- CaMn2(P2O7)2 (P1): r2SCAN+U (remark: without LO-TO splitting) highest optical phonon frequency at Γ 1260 cm-1
- monoclinic Cu₃Mn₅Cl₁₆ (Cm, monoclinic): r2SCAN+U depth of the other spin channel's band edge below the valence band maximum 0.15 eV, opposite-spin conduction band edge above the CBM 0.03 eV
- tetragonal TiPd₂ (I4/mmm, tetragonal), under uniaxial strain of +2% in the [100] direction: vdW-DF2 (remark: without LO-TO splitting) highest optical phonon frequency at Γ 189 cm-1
- hexagonal TiCo₃ (P6₃/mmc, hexagonal), (101̄0) surface, 10.9 Å slab: EAM (force field) surface formation energy 1.9 J/m^2
- Sr2Rh5B2 (R-3m): r2SCAN meta-GGA ε_2^inter(3 eV) 10, ε_2^inter(5 eV) 7.4
- orthorhombic HfPtSi (Pnma, orthorhombic): r2SCAN+SOC (remark: The undoped crystal's own electrons and holes change the coefficient by 10 μV/K or more up to 10²⁰ per cm³ at 300 K, up to 10²¹ at 600 K and up to 10²¹ at 900 K, and the second set's often at heavier doping and lower temperature too. Those values, of which some even have their sign reversed, hang on the overlap, and on giving electrons and holes the same relaxation time. HSE06 gives these bands no gap) undoped c-axis Seebeck coefficient at room temperature -12 μV/K, undoped c-axis Seebeck coefficient at 600 K -25 μV/K, undoped c-axis Seebeck coefficient at 900 K -43 μV/K
- SrLaFeSnO6 (Pc): r2SCAN meta-GGA mean-field ordering temperature 74 K, Weiss temperature θ_W -183 K
- BiMnO3 (C2/c), neutral O vacancy, site 8f at 0.1 0.17 0.08, O-rich: r2SCAN+U change in total magnetization 2 Bohr magnetons
- orthorhombic Mg₂SnGeN₄ (Pmn2₁, orthorhombic): r2SCAN meta-GGA dE_g/dP 39.9 meV/GPa, calculated slope of E_g versus the natural logarithm of volume -5.90 eV, calculated direct-gap volume deformation potential a_V -5.90 eV, bulk modulus (K) 148 GPa
- orthorhombic Cu₃AuMg₆ (Amm2, orthorhombic): r2SCAN meta-GGA crystal density 5.209 g/cc, mean nearest-neighbor separation 2.712 Å, cell parameter a 4.492 Å, b lattice parameter 4.492 Å, unit-cell edge length c 16.86 Å, avg. NN distance at the Mg site (12 neighbors) 2.966 Å
- Na2PdS2 (Cmc21): r2SCAN meta-GGA (remark: signs depend on the cell's orientation) d31 coefficient for second-harmonic generation 30.9 pm/V, d33 coefficient for second-harmonic generation 6.01 pm/V, d32 coefficient for second-harmonic generation -1.50 pm/V
- rhombohedral Pd₂Se₃ (R3̄m, rhombohedral): vdW-DF-cx electronic DOS in a window of about ±0.2 eV centered on the Fermi energy 0.547 states/eV per atom